At the r2SCAN+rVV10 level, C15 HfW2 shows a volume of the conventional unit cell (Z = 8) of 433.2 Å³.